Simulation summary

Ta6FeRu in I4/mmm, tetragonal by DFT-r2SCAN => E_hull 38 meV/atom, crystal binding energy relative to isolated atoms 7.49 eV/atom, N(EF) 0.46 per eV per atom, unrenormalized Sommerfeld coefficient γ0 8.64 mJ/(mol K²), crystal density 15.54 g/cm³, formation enthalpy with spin-orbit coupling -0.166 eV/atom
Ti8PdZn3 in P4/mmm by DFT-r2SCAN => E_hull 0.0 meV/atom, crystal binding energy relative to isolated atoms 4.08 eV/atom, N(EF) 0.78 per eV per atom, unrenormalized Sommerfeld coefficient γ0 22.2 mJ/(mol K²), crystal density 5.91 g/cm³
V5Ge3 in P63/mcm by DFT-r2SCAN => vibrational contribution to the entropy at 50 K 12.0 J/(mol K), vibrational contribution to the entropy at 100 K 54.4 J/(mol K), vibrational contribution to the entropy at 200 K 146.4 J/(mol K), vibrational contribution to the entropy at 298 K 214.4 J/(mol K), vibrational contribution to the entropy at 600 K 347.2 J/(mol K), vibrational contribution to the entropy at 1000 K 447.2 J/(mol K)
Y2CuSiI2 in P3m1, trigonal by r2SCAN+rVV10 => E_hull 0.0 meV/atom, crystal binding energy relative to isolated atoms 4.61 eV/atom, N(EF) 0.47 per eV per atom, unrenormalized Sommerfeld coefficient γ0 6.66 mJ/(mol K²), crystal density 5.33 g/cm³, formation enthalpy with spin-orbit coupling -1.181 eV/atom
Hf4CN3 in Pm-3m, cubic by DFT-r2SCAN => vibrational contribution to the entropy at 50 K 12.0 J/(mol K), vibrational contribution to the entropy at 100 K 48.8 J/(mol K), vibrational contribution to the entropy at 200 K 118.4 J/(mol K), vibrational contribution to the entropy at 298 K 175.2 J/(mol K), vibrational contribution to the entropy at 600 K 296.8 J/(mol K), vibrational contribution to the entropy at 1000 K 394.4 J/(mol K)
AgBi2GeTe4 in P2/m, monoclinic by r2SCAN+rVV10 => E_hull 98 meV/atom, crystal binding energy relative to isolated atoms 2.89 eV/atom, N(EF) 0.56 per eV per atom, unrenormalized Sommerfeld coefficient γ0 10.48 mJ/(mol K²), crystal density 7.89 g/cm³, formation enthalpy with spin-orbit coupling -0.081 eV/atom
BaNiMo2O8 in R-3 by r2SCAN+U => vibrational contribution to the entropy at 50 K 31 J/(mol K), vibrational contribution to the entropy at 100 K 90 J/(mol K), vibrational contribution to the entropy at 200 K 197 J/(mol K), vibrational contribution to the entropy at 298 K 280 J/(mol K), vibrational contribution to the entropy at 600 K 456 J/(mol K), vibrational contribution to the entropy at 1000 K 600 J/(mol K)
CaInGa2 in P4/mmm, tetragonal by DFT-r2SCAN => E_hull 169 meV/atom, crystal binding energy relative to isolated atoms 2.86 eV/atom, N(EF) 0.38 per eV per atom, unrenormalized Sommerfeld coefficient γ0 3.56 mJ/(mol K²), crystal density 5.61 g/cm³